DFT results

PET-OMat-S (machine-learned potential) predicts that FeNiB2 [Pmc21] has a unit cell volume (8 atoms) of 63.37 Å³ and a volume per atom of 7.921 Å³.
vdW-DF-C09 gives IrTa2 [I4/mmm, no. 139] a cell volume V of 99.47 Å³, a number of atoms in the cell of 6 and a volume per atom of 16.58 Å³.
GGA-PBEsol predicts that PdGa [P213] has a conventional cell volume (8 atoms) of 116.2 Å³.
MACE-MPA-0 (machine-learned potential) predicts that TlCuF3 [Pm-3m] has a cell volume V (Z = 1) of 72.15 Å³.
r²SCAN+U predicts that NiRhO3 [R-3] has a cell volume V (hexagonal axes) of 303.3 Å³ and a number of formula units Z of 6.
r²SCAN gives Mo3GaTe3 [P6_3/m, no. 176] a conventional cell volume of 348.0 Å³ and a number of atoms in the cell of 14.
r²SCAN predicts that Bi2PbS4 [R-3m, no. 166] has a volume of the unit cell (hexagonal axes, Z = 3) of 568.9 Å³ and a volume per atom of 27.09 Å³.
HSE gives CoMg4 [I4/m, no. 87] a conventional cell volume of 184.2 Å³ and a number of atoms in the cell of 10.
r²SCAN+rVV10 gives SnLiCl3 [P6_3, no. 173] a unit cell volume of 243.8 Å³ and a number of formula units Z of 2.
rev-vdW-DF2 predicts that NbMoS4 [P-6m2] has a cell volume of 111.1 Å³ and a number of formula units Z of 1.
GGA-PBEsol gives Au3Ta7Ti2Hf3 [Cmmm, no. 65] a unit cell volume of 1077 Å³ and a number of atoms in the cell of 60.
GGA-PBEsol gives LaRhAsO [P4/nmm] a volume of the conventional unit cell (8 atoms) of 140.9 Å³.